PdPt3Si4 (space group P-1), -4.5% uniaxial strain along [100], other dimensions held / HSE06 / near-Fermi-level density of states (DOS, window half-width ≈ 0.4 eV) 0.189 states/eV per atom / strain energy E$_{s}$ 31.32 meV atom⁻¹ / σ$_{uniaxial}$ (tensile > 0) -15.92 GPa
ZnPbP$_{2}$ (space group I-42d) / PBEsol / Hill shear modulus 33.93 GPa / VRH-averaged elastic modulus E 86.59 GPa / elastic stiffness coefficient c$_{11}$ 92.92 GPa / elastic stiffness coefficient c$_{12}$ 50.17 GPa / elastic stiffness coefficient c$_{13}$ 49.36 GPa / elastic stiffness coefficient c$_{33}$ 96.12 GPa
Be3MgS3Se (space group P3m1) / r2SCAN (remark: without LO-TO splitting) / highest Γ-point phonon frequency 630 cm^-1
spinel Mn$_{2}$FeO$_{4}$ (space group I4$_{1}$/amd) / r2SCAN+U / heat of formation -1.90 eV atom⁻¹
chalcopyrite AgGaSe$_{2}$, $\mathrm{V_{Se}}$ center, at the allowed chemical potentials that minimize its formation energy / r2SCAN+rVV10 with HSE06 band edges / formation energy (charge +2, Fermi level at VBM) 1.23 eV / formation energy (charge 0, Fermi level at VBM) 1.77 eV / formation energy (charge -1, Fermi level at VBM) 2.85 eV / formation energy (charge -2, Fermi level at VBM) 4.31 eV
AcNpO5 (space group Immm) / r2SCAN / electron occupation of the 6d subshell per actinium atom 0.9 / DOS-weighted average of E − E$_{VBM}$ over occupied Ac 6d states -2.60 eV / electron occupation of the 5f subshell per actinium atom 0.4 / DOS-weighted average of E − E$_{VBM}$ over occupied Ac 5f states -1.99 eV / electron occupation of the 6d subshell per neptunium atom 1.7 / DOS-weighted average of E − E$_{VBM}$ over occupied Np 6d states -3.33 eV
CdGeBi$_{2}$ (space group I-42d) / PBEsol (remark: without LO-TO splitting) / highest Γ-point phonon frequency 183 cm^-1
Sr$_{4}$AsSbBr$_{2}$ (space group P2/m) / r2SCAN / average distance from the Sr site to its 6 nearest neighbors 3.283 Å